WMo2Se4S2 (P3m1, #156); r²SCAN + SOC (remark: The undoped crystal's own electrons and holes change the coefficient by 10 μV/K or more up to 10¹⁹ per cm³ at 900 K, and the second set's often at heavier doping and lower temperature too. Those values hang on the gap, and on giving electrons and holes the same relaxation time. r2SCAN usually makes a gap too narrow. HSE06 gives these bands a gap of 1.13 eV); undoped carriers of each sign (600 K) 2.8e+16 per cm³; undoped carriers of each sign (900 K) 7.1e+17 per cm³
YFe4As2 (P42/mnm, #136); r²SCAN; quadrupole coupling size (As) 32.1 MHz; highest NQR line (As) 16.4 MHz
Cs2K2HgSb2 (R-3m), Ag substituting for Hg, 1 in 4; BEEF-vdW; computed widest gap near the Fermi level 0.651 eV; computed gap between filled and empty levels 0.000 eV
TaNb5S6 (P-31m), +1% biaxial strain in the (0001) plane; PBEsol; density of states within about 0.4 eV of the Fermi level 0.601 states/eV per atom; energy relative to the unstrained cell 2.844 meV/atom; mean in-plane stress, positive in tension 3.006 GPa
GaAsO3 (Cm, #8); r²SCAN (remark: elastically unstable); elastic constant (C44) 60.9 GPa; elastic constant (C55) 73.7 GPa; elastic constant (C66) -7.8 GPa; elastic constant (C15) 11.6 GPa; elastic constant (C25) 35.5 GPa; elastic constant (C35) 40.2 GPa
SrTiV2O8 (C2/m, #12); r²SCAN (remark: without LO-TO splitting); highest zone-center phonon 968 cm⁻¹
amorphous La59Hf41 oxynitride with 28% N; r²SCAN with HSE06's shift (remark: a learned potential made the glass); computed Tauc gap 3.492 eV; refractive index at 633 nm 2.278
MgSb2Te4 (R-3m, #166), conduction-band electrons; HSE06 + SOC; Seebeck coefficient at 900 K (doping 1e+18 per cm³) -275 μV/K; Seebeck coefficient at 900 K (doping 1e+19 per cm³) -395 μV/K; Seebeck coefficient at 900 K (doping 1e+20 per cm³) -258 μV/K; Seebeck coefficient at 900 K (doping 1e+21 per cm³) -123 μV/K
ScTa2Al4 (I4/mmm, #139); vdW-DF; density of states within about 0.4 eV of the Fermi level 0.484 states/eV per atom
SrPdO3 (P63mc); PBEsol; elastic constant C33 232.2 GPa; elastic constant C44 1.93 GPa; highest zone-centre vibration of the computed cell 627.2 cm⁻¹; Poisson's ratio (Hill average) 0.377
BaGaN (C2/m, #12); r²SCAN; bulk modulus 47 GPa
Ta3Nb4 (R3m, #160); SevenNet-0 (machine-learned potential); formation energy -0.01 eV per atom